Computed values

formula; symmetry; case; method; remark; result
InCuAg₄; Amm2, #38; (010) face, 8.8 Å thin film; DFT (PBEsol); -; surface energy γ 0.98 J m-2
InCu₄Ca; F4̄3m, #216; -; r2SCAN meta-GGA; -; volume 15.5 Å3/atom
Nb5W3; P4/mmm; -; r2SCAN meta-GGA; -; volume 17.1 Å3/atom
monoclinic HfO2; P21/c; In on Hf's site next to Mg on Hf's site; r2SCAN meta-GGA; -; lowest calculated energy vs. the NN pair (charge -3, separation 4.54 Å) -0.07 eV
HfCu₂Ba₂S₅; C2/m, #12; -; r2SCAN meta-GGA; -; "phonon contribution to the Helmholtz free energy (T = 50 K) 31 meV/atom; phonon contribution to the Helmholtz free energy (T = 100 K) 26 meV/atom; phonon contribution to the Helmholtz free energy (T = 200 K) 6 meV/atom; phonon contribution to the Helmholtz free energy (T = 298 K) -26 meV/atom; phonon contribution to the Helmholtz free energy (T = 600 K) -164 meV/atom; phonon contribution to the Helmholtz free energy (T = 1000 K) -407 meV/atom"
Ti4GaSn; P-6m2; -; r2SCAN meta-GGA; -; total magnetic moment per atom 0.14 μB/atom
NiSe; P2₁/c, #14; -; r2SCAN meta-GGA; -; total magnetic moment per atom 0.00 μB/atom
Pnnm Zr2Se(010) on Pnma GeS(100); -; -; r2SCAN+rVV10 with HSE06 band edges; this method failed a lab check: a barrier's change between two metals on one substrate; "n-type SBH 0.923 eV; p-type SBH 0.766 eV"